First-principles data

Crystal & Symmetry & System & Theory & Remark & Result & lab value \\
\hline
gallium aluminum arsenide (GaAl2As3) & P3m1 & (11-20) surface plane, 10.0 Å film & DFT (PBE) & - & calculated minimum direct band gap 1.053 eV & - \\
epsilon-H2Ti & I4/mmm & - & DFT-LDA & doubtful & mean Fermi speed 2.314 10⁵ m/s & - \\
Na3Hg & P63/mmc & - & r2SCAN+rVV10 & - & heat of formation -0.1 eV per atom & Na3Hg (phase not stated): formation enthalpy -46.9 kJ/mol \\
Bi25Cl27O24 & Cm & - & r2SCAN+rVV10 & - & calculated E_gap 2.6 eV & - \\